{"compound": "monoclinic Cu2 S2 Se2 Si1 Zn1", "space_group": "C2", "system": "hole trapped by its own lattice distortion", "method": "r2SCAN meta-GGA", "remark": "no self-trapped carrier was found", "self-trapping energy [eV]": 0.00}
{"compound": "orthorhombic Cu1 Er1 S2", "space_group": "Pnma", "system": "self-trapped electron polaron", "method": "r2SCAN meta-GGA", "remark": "no self-trapped carrier was found", "self-trapping energy [eV]": 0.00}
{"compound": "ZrSiO4", "space_group": "I41/amd", "system": "self-trapped electron", "method": "r2SCAN meta-GGA", "self-trapping energy [eV]": 0.57, "depth of the level below the bottom of the conduction band [eV]": 1.35, "distortion energy E_dist [eV]": 0.78, "barrier height for site-to-site hopping [eV]": 0.19}
{"compound": "triclinic Au1 P1 S4", "space_group": "P1̄", "system": "self-trapped electron polaron", "method": "r²SCAN+rVV10", "self-trapping energy [eV]": 0.03, "depth of the level below the bottom of the conduction band [eV]": 0.37, "distortion energy E_dist [eV]": 0.34}
{"compound": "monoclinic Cd1 Cu2 S2 Se2 Si1", "space_group": "C2", "system": "self-trapped electron polaron", "method": "r2SCAN meta-GGA", "remark": "no self-trapped carrier was found", "self-trapping energy [eV]": 0.00}
{"compound": "tetragonal Ag1 Al3 As2 Se2", "space_group": "P4̄m2", "system": "self-trapped electron polaron", "method": "r2SCAN meta-GGA", "remark": "no self-trapped carrier was found", "self-trapping energy [eV]": 0.00}
{"compound": "Na2CeSb2S6", "space_group": "C2/m", "system": "self-trapped electron", "method": "r²SCAN+rVV10", "self-trapping energy [eV]": 0.30, "depth of the level below the bottom of the conduction band [eV]": 0.56, "distortion energy E_dist [eV]": 0.26}
{"compound": "orthorhombic Mg2 S2 Se1 Zn1", "space_group": "Cmc2₁", "system": "self-trapped electron polaron", "method": "r2SCAN meta-GGA", "remark": "no self-trapped carrier was found", "self-trapping energy [eV]": 0.00}
{"compound": "aragonite-type praseodymium borate", "system": "self-trapped electron polaron", "method": "r2SCAN meta-GGA", "self-trapping energy [eV]": 0.69, "depth of the level below the bottom of the conduction band [eV]": 3.31, "distortion energy E_dist [eV]": 2.62, "barrier height for site-to-site hopping [eV]": 0.69}
{"compound": "orthorhombic Ag1 Au1 Ba4 O6", "space_group": "Cmcm", "system": "hole trapped by its own lattice distortion", "method": "r2SCAN meta-GGA", "self-trapping energy [eV]": 0.08}
{"compound": "C28H16Cu2FeN12", "space_group": "P-1", "system": "self-trapped electron", "method": "r²SCAN+rVV10", "self-trapping energy [eV]": 0.13, "depth of the level below the bottom of the conduction band [eV]": 0.35, "distortion energy E_dist [eV]": 0.22}
{"compound": "triclinic Hg₂P₂O₇·2H₂O", "space_group": "P1̄", "system": "hole trapped by its own lattice distortion", "method": "r2SCAN meta-GGA", "self-trapping energy [eV]": 0.68, "height of the level above the top of the valence band [eV]": 1.87, "distortion energy E_dist [eV]": 1.19, "barrier height for site-to-site hopping [eV]": 0.30}